## Co3Al4 (I4/mmm)
PBEsol results
volume of the unit cell: 172.6 Å³
number of atoms in the cell: 14

## dialuminum triselenide (I4_1md, #109)
HSE06 results
unit cell volume (20 atoms): 557.6 Å³

## Ti8Ni2CuAg (I4/mmm, #139)
r2SCAN+rVV10 results
unit cell volume: 364.5 Å³
number of formula units Z: 2

## TaNi2Zn (P4/mmm, #123)
r2SCAN results
volume of the conventional unit cell: 51.24 Å³
number of formula units Z: 1

## Al6AsP2Sb3 (Cm)
SevenNet-l3i5 (machine-learned potential) results
unit cell volume: 620.2 Å³
number of formula units Z: 2

## Be2Zn3SSe4 (I-4m2, #119)
r2SCAN results
cell volume (Z = 2): 396.6 Å³
volume per atom: 19.83 Å³

## NaBiTe2 (R-3m, #166)
r2SCAN+rVV10 results
unit cell volume (hexagonal axes): 387.2 Å³
number of atoms in the cell: 12

## Ti8Ir (I4/mmm, #139)
PBEsol results
volume of the conventional unit cell (18 atoms): 286.1 Å³

## LaZn3PAs2 (P-6m2)
PET-MAD-S 1.6 (machine-learned potential) results
volume of the unit cell (7 atoms): 195.7 Å³

## Nb3C2 (P4/mbm, #127)
LAK results
cell volume (10 atoms): 124.6 Å³
volume per atom: 12.46 Å³

## MgZnRb2F6 (Fm-3m, #225)
PBEsol results
volume of the conventional unit cell: 544.6 Å³
number of atoms in the cell: 40

## KCu2Se2 (I4/mmm, #139)
r2SCAN results
unit cell volume (Z = 2): 214.3 Å³

## Ga5P3Sb2 (I-4m2, #119)
PBEsol results
volume of the unit cell: 464.4 Å³
number of formula units Z: 2

## Si2SSe3 (Cm, #8)
vdW-DF2 results
unit cell volume: 361.5 Å³
number of formula units Z: 2

## ZrCoNiSi2 (I-4m2, #119)
SevenNet-0 (machine-learned potential) results
unit cell volume: 137.3 Å³
number of atoms in the cell: 10

## ordered Cd0.8Mg0.2S (I-4m2, #119)
PBEsol results
volume of the unit cell: 485.0 Å³
number of atoms in the cell: 20